{"formula": "MgSiAsP", "sg": "I212121", "xc": "Boltzmann equation in r2SCAN", "r2SCAN BTE coherent share of κ_lat at 300 K [%]": 0.62, "ratio of largest to smallest principal lattice thermal conductivity at 300 K from the phonon Boltzmann equation at the r²SCAN level": 1.16, "worst-direction phonon thermal conductivity kph at 300 K (Boltzmann transport, r2SCAN) [W/m·K]": 16.45, "r2SCAN Boltzmann-equation mean phonon linewidth relative to frequency at 300 K [%]": 0.59, "average κL at 300 K (BTE, r2SCAN) [W/m·K]": 17.66}
{"formula": "Cd3ZnSe4", "sg": "P-43m", "xc": "Boltzmann equation in r2SCAN", "r2SCAN BTE coherent share of κ_lat at 300 K [%]": 2.64, "ratio of largest to smallest principal lattice thermal conductivity at 300 K from the phonon Boltzmann equation at the r²SCAN level": 1.00, "worst-direction phonon thermal conductivity kph at 300 K (Boltzmann transport, r2SCAN) [W/m·K]": 5.75, "r2SCAN Boltzmann-equation mean phonon linewidth relative to frequency at 300 K [%]": 2.35, "average κL at 300 K (BTE, r2SCAN) [W/m·K]": 5.75, "direction-averaged κL (r2SCAN, 300 K, 20 nm grains) [W/m·K]": 1.42}